DFT results

At the r²SCAN+U level, a neutral P vacancy in SrCo2(PO4)2 (space group P-1) (site 2i at 0.11 0.78 0.69, P-rich) shows an energy of formation of 12.33 eV.
At the r2SCAN level, a neutral oxygen vacancy (V(O)) in monoclinic As2 Mo1 O12 Th2 (space group C2/c) (O-rich regime) shows an energy of formation of 2.33 eV.
According to r²SCAN+D3(BJ)-ATM, a neutral yttrium vacancy (V(Y)) (site 3 of 3) in monoclinic Se3 Y2 (space group C2/m) (30-atom cell, Y-rich growth conditions) (remark: doubtful: it includes the strain energy of another functional's geometry) has an energy of formation of 8.27 eV.
According to MACE-MPA-0 (machine-learned potential), a neutral hydrogen vacancy (V(H)) (2-fold site) in monoclinic B5 H3 O11 Sr2 (space group C2) (42-site supercell, all Δμ = 0 relative to the elemental phases) has an energy of formation of 2.71 eV.
At the PET-OMAD-S (machine-learned potential) level, a neutral ruthenium vacancy (V(Ru)) in tetragonal Ir1 La1 P2 Ru1 (space group P4/nmm) (30-site supercell, all Δμ = 0 relative to the elemental phases) shows an energy of formation of 1.67 eV.
According to r2SCAN, a neutral barium vacancy (V(Ba)) in tetragonal ordered BaZr0.75Ti0.25O3 (space group I4mm) (Ba-rich regime) has an energy of formation of 9.25 eV.
According to HSE06, a neutral rhodium antisite on the arsenic site (Rh(As)) (5-fold site) in tetragonal As3 Ca2 Rh4 Ti1 (space group P-4m2) (30-site supercell, all Δμ = 0 relative to the elemental phases) (remark: doubtful: it includes the strain energy of another functional's geometry) has an energy of formation of 2.58 eV.
According to r2SCAN, a neutral phosphorus vacancy (V(P)) in orthorhombic Ca2 N1 O3 P1 (space group Pnma) (P-rich regime) has an energy of formation of 8.33 eV.
At the r²SCAN+SOC level, a neutral tellurium vacancy (V(Te)) in tetragonal Cu1 Ga1 Hg2 Te4 (space group I-4) (32-site supercell, all Δμ = 0 relative to the elemental phases) (remark: doubtful: it includes the strain energy of another functional's geometry) shows an energy of formation of 1.90 eV.
According to PBEsol, a neutral boron antisite on the cobalt site (B(Co)) in tetragonal B4 Co4 Mg1 Sc1 (space group P4/mmm) (40-site supercell, all Δμ = 0 relative to the elemental phases) has an energy of formation of 1.67 eV.
At the r2SCAN level, a neutral Ba vacancy in Ba2LuTaO6 (space group Fm-3m) (Ba-rich) shows an energy of formation of 9.29 eV.
At the rMS-RPBEl level, a neutral indium antisite on the nickel site (In(Ni)) (site 1 of 2) in hexagonal In1 Ni6 Sb1 (space group P-6m2) (24-site supercell, all Δμ = 0 relative to the elemental phases) (remark: doubtful: it includes the strain energy of another functional's geometry) shows an energy of formation of 1.25 eV.